- C16H15N3O (P-1): r²SCAN+rVV10 electrons per atom (filled shells, C 2p) 2.8, band centre from the valence band top (filled shells, C 2p) -5.02 eV, electrons per atom (filled shells, H 1s) 0.6, band centre from the valence band top (filled shells, H 1s) -6.83 eV, electrons per atom (filled shells, O 2p) 4.7, band centre from the valence band top (filled shells, O 2p) -3.80 eV
- monoclinic Co5Ir3 (C2/c): DFT-r2SCAN electrons per atom (filled shells, Co 3d) 7.7, band centre from the Fermi level (filled shells, Co 3d) -2.68 eV, electrons per atom (filled shells, Ir 5d) 8.0, band centre from the Fermi level (filled shells, Ir 5d) -3.69 eV